DFT results

CuRb3F7 (space group #127) / r2SCAN meta-GGA / Rb 4p electron count per atom (filled states) 6.0 / normalized first moment of the occupied Rb 4p projected density of states about E_F -7.43 eV / Cu 3d electron count per atom (filled states) 8.5 / normalized first moment of the occupied Cu 3d projected density of states about E_F -4.48 eV / F 2p electron count per atom (filled states) 5.6 / normalized first moment of the occupied F 2p projected density of states about E_F -2.10 eV
RuSbAs (space group #31) / r2SCAN meta-GGA / electron effective mass m_e* along the c direction 0.52 mₑ / m_e* along a 0.63 mₑ / electron effective mass along the b axis 2.0 mₑ
MoCrCo (space group Imma) / r2SCAN meta-GGA / Mo 4d electron count per atom (filled states) 5.3 / normalized first moment of the occupied Mo 4d projected density of states about E_F -2.56 eV / Cr 3d electron count per atom (filled states) 5.2 / normalized first moment of the occupied Cr 3d projected density of states about E_F -2.37 eV / Co 3d electron count per atom (filled states) 7.7 / normalized first moment of the occupied Co 3d projected density of states about E_F -2.75 eV
PbAuSeF (space group #129) / r2SCAN meta-GGA / calculated direct gap E_g,dir 1.165 eV